First-principles data

## tetragonal Ca1 Fe1 La1 O4 in I4mm, no. 107
r²SCAN+U results
dE_g/dP: -14.4 meV/GPa
theoretical dE_g/d ln V: 2.26 eV
theoretical slope of the minimum direct gap vs. ln(V/V0): 2.20 eV
d ln M/d ln V: 0.13
bulk modulus of elasticity: 156 GPa

## orthorhombic Cu1 O3 Pr1 in Pnma, no. 62
r²SCAN+U results
bulk modulus B0: 111 GPa

## C17H13IN2O2Pd in P-1
r²SCAN+rVV10 results
N 2p PDOS per atom integrated over occupied states: 3.4
occupied N 2p band centre relative to the VBM: -5.15 eV
H 1s PDOS per atom integrated over occupied states: 0.7
occupied H 1s band centre relative to the VBM: -6.34 eV
Pd 4d PDOS per atom integrated over occupied states: 8.9
occupied Pd 4d band centre relative to the VBM: -1.67 eV

## tetragonal Ag2 Al1 In1 Te4 in I-4, no. 82
r²SCAN+rVV10 results
bulk modulus B0: 47 GPa